Formula  Space group  Theory  Remark  Result
WP  I4_1md  r2SCAN  -  magnetic moment 0.00 μB/formula unit
CoRu3WTi3  P4mm  r2SCAN  another spin order may be lower  magnetic moment per formula unit 2.10 μB
Co2Li2Na4O5  P4_2/mnm  HSE06  -  total magnetic moment 0.00 μB/formula unit
Cd2Ni3Pd3  Pmmm  r2SCAN+rVV10  another spin order may be lower  total magnetic moment 2.45 μB per formula unit